[DFT (PBEsol)] AgPtPd2 (space group P4/mmm), on the lattice of MgPtPd2: bulk resistivity at room temperature = 5.9 uOhm cm
[PET-OMat-S (machine-learned potential)] Hg2Ge2Sb3As (space group C2): arithmetic mean of the Voigt and Reuss shear moduli = 18.41 GPa, polycrystalline Young's modulus (Hill) = 48.21 GPa, Poisson's ratio ν_H in the Hill approximation = 0.310, polycrystalline P-wave velocity = 3.192 km s⁻¹, v_t (polycrystal) = 1.676 km s⁻¹, Debye temperature from elastic constants = 177.2 K
[r2SCAN meta-GGA] ScZr3Co4 (space group Pmmm) (remark: metallic, and in good metals electrons carry most of the heat): B/G = 1.80, compressional wave velocity = 5.60 km s⁻¹, transverse acoustic velocity = 3.16 km s⁻¹, v_m = 3.52 km s⁻¹, T_Debye = 413 K, minimum phonon thermal conductivity = 1.0 W/m-K
[r2SCAN meta-GGA] alpha-Al2O3, F_O–Ca_Al center: energy of the lowest-lying structure found with net charge 0 and pair distance 3.22 Å, referenced to the closest pair = 0.50 eV, energy of the lowest-lying structure found with net charge 0 and pair distance 3.43 Å, referenced to the closest pair = 0.55 eV, energy of the lowest-lying structure found with net charge 0 and pair distance 3.56 Å, referenced to the closest pair = 0.54 eV, energy of the lowest-lying structure found with net charge 0 and pair distance 3.86 Å, referenced to the closest pair = 0.42 eV, energy of the lowest-lying structure found with net charge 0 and pair distance 4.16 Å, referenced to the closest pair = 0.19 eV, energy of the lowest-lying structure found with net charge 0 and pair distance 4.33 Å, referenced to the closest pair = 0.44 eV
[RPA+ on HSE06's orbitals] fluorite-type SrF2, neutral Va_F center, net charge 0, unpaired electrons: 1 (remark: not checked against measurements): formation energy referenced to half an isolated F2 molecule = 7.04 eV
[HSE06 hybrid DFT] CaTl2Bi2 (space group P63/mmc): E_f = -0.24 eV atom⁻¹
[r²SCAN+U+rVV10] CoInF7 (space group C2/c) (remark: the magnetic order is undecided): magnetic moment = 0.11 μB per atom
[r²SCAN+U] Sc3MoO6 (space group R-3), at 300 K: frequency below which phonons contribute 50% of κ_L in 100 nm grains = 107 cm^-1, frequency below which phonons contribute 90% of κ_L in 100 nm grains = 260 cm^-1
[DFT (PBEsol)] ordered Ga0.2Al0.8P0.8As0.2 (space group Imm2), (010) surface, film 9.7 angstroms in thickness: computed band gap = 0.71 eV
[SevenNet-l3i5 (machine-learned potential)] NaBe4Bi3 (space group R-3m) (remark: doubtful: it relaxed to a cell whose proportions differ from the given one's by over 8%; without LO-TO splitting): highest phonon wavenumber at q = 0 (without LO–TO splitting) = 399 cm^-1
[vdW-DF-C09] Rb3NbO4 (space group I-42m), +4.5% biaxial strain in the (100) plane: strain energy E_s = 9.282 meV per atom, ⟨σ_∥⟩ (tension positive) = 1.349 GPa
[r2SCAN meta-GGA] ordered HgAl1.5Ga0.5Te4 (space group C2): E_f = -0.45 eV atom⁻¹
[HSE06 hybrid DFT] Fe3ZnSb8 (space group P2/m): computed band gap = 0.00 eV
[r²SCAN+rVV10] amorphous Te-As-Ge (22 at.% As and 15 at.% Ge, balance Te) (remark: a learned potential made the glass; this method failed its lab check; its conductivities tend to be low): thermal conductivity (Allen-Feldman, 300 K) = 0.129 W/m-K, α(300 K) = 0.107 mm²/s
[r²SCAN shifted to the HSE06 gap] Na2CaF4 (space group I41/amd): long-wavelength limit of the optical refractive index n_∞ = 1.39, clamped-ion dielectric permittivity ε(∞) = 1.93, refractive index n (λ = 589 nm) = 1.40, Δn (long-wavelength limit) = 0.010, 589 nm birefringence = 0.010, Abbe number = 100
[r2SCAN meta-GGA] MgRuGa (space group I4mm): L* = 73, CIE a* = -5, CIE 1976 b* coordinate = -3, CIELAB chroma = 6